Simulation summary

With r2SCAN+rVV10 shifted to the HSE06 gap, we obtain for ordered Cs$_{0.5}$Rb$_{0.5}$TlTe (space group P$\bar{3}$m1, trigonal) a refractive index at 589 nm (across c) of 3.43 and a refractive index at 589 nm (along c) of 3.27.
With r2SCAN shifted to the HSE06 gap, we obtain for K$_2$PuB$_2$O$_6$ (space group R$\bar{3}$m, rhombohedral) a refractive index at 589 nm (across c) of 1.82 and a refractive index at 589 nm (along c) of 1.68.
With r2SCAN shifted to the HSE06 gap, we obtain for NaIn3S5 (space group Pbam) a refractive index at 589 nm (along a) of 2.78, a refractive index at 589 nm (along b) of 2.79 and a refractive index at 589 nm (along c) of 2.75.
With r2SCAN shifted to the HSE06 gap, we obtain for Mo$_4$Y$_2$O$_{15}$ (space group P2$_1$/c, monoclinic) a refractive index at 589 nm (at 45° from c) of 1.98, a refractive index at 589 nm (along b) of 2.04 and a refractive index at 589 nm (at 30° from a) of 2.04.